Simulation summary

## HfCoZn2 in Pmmn
DFT (r2SCAN) results
K$_0$: 128 GPa

## NbAlBaO$_5$ in C2/c, V$_{Ba}$
r2SCAN with HSE06 band edges results
number of unpaired spins in charge state +1: 1
number of unpaired spins in charge state 0: 0.00
number of unpaired spins in charge state -1: 1
number of unpaired spins in charge state -2: 0.00

## ZnPbSe$_2$ in Cm
DSH results
calculated smallest valence-to-conduction band gap at the same k-point: 2.365 eV

## NiTa$_3$B$_5$ in P$\bar{6}$2c
DFT (r2SCAN) results
volume: 9.8 A^3/atom

## V$_3$Ge$_{0.25}$Ga$_{0.75}$ in Pm$\bar{3}$n, statistically disordered mixed crystal
DFT (r2SCAN) results
average sphere-integrated spin moment magnitude per V atom: 1.16 μ_B

## In$_3$TiSc$_{12}$ in P4/mmm
DFT (r2SCAN) results
net magnetization: 0.20 μ_B/atom

## Zn$_2$ZrY$_3$ in P4/mmm
DFT (r2SCAN) results
average Bader volume of Y: 18.6 Å3
average Bader volume of Zr: 35.2 Å3
average Bader volume of Zn: 27.7 Å3

## NpFrTe$_2$ in P6$_3$/mmc
r2SCAN+rVV10 results
calculated smallest direct gap: 0.84 eV

## K$_4$RbCsBr$_6$ in C2/m
DFT-PBEsol results
formation energy from the elements: -1.85 eV atom⁻¹

## Cd$_3$Nb in Pm$\bar{3}$m
DFT (r2SCAN) results
electric field gradient V$_{zz}$ at Nb: 0.00 ×10²¹ V/m²
electric field gradient V$_{zz}$ at Cd: 12.9 ×10²¹ V/m²
electric field gradient asymmetry η at the cadmium nucleus: 0.00

## SnSe$_2$(0001)/MgGeN$_2$(100) stack
r2SCAN+rVV10 with HSE06 band edges results
hole barrier from SnSe$_2$ into MgGeN$_2$: 0.885 eV
electron barrier from MgGeN$_2$ into SnSe$_2$: -2.01 eV

## Sc$_4$SeS$_5$ in C2/m
r2SCAN + spin-orbit coupling results
r²SCAN bandgap including SOC: 0.41 eV

## CaTl$_2$Se$_2$ in R$\bar{3}$m, temperature: 600, bands: hse06, carriers: electrons, doping: 19
strained cells' stresses (r2SCAN+rVV10) results
longitudinal modulus C$_L$ as entered in AMSET: 50 GPa

## Eu$_5$Si$_3$ in I4/mcm
DFT (r2SCAN) results
unscreened plasma frequency: 1.36 eV
rms band velocity at the Fermi level: 1.51 ×10⁵ m/s
ρλ: 53.3 ×10⁻¹⁶ Ω m²
lowest Drude plasma frequency: 0.73 eV
highest plasma frequency ω$_p$ in any direction: 1.58 eV
ρλ product along the best axis: 41.7 ×10⁻¹⁶ Ω m²

## RuScSb in Pnma
DFT (r2SCAN) results
calculated band gap with SOC: 0.00 eV

## Co$_2$V$_3$WP$_6$O$_{24}$ in P1
r2SCAN+U results
ΔE$_{hull}$: 28 meV/atom
mass density: 3.87 g/cm^3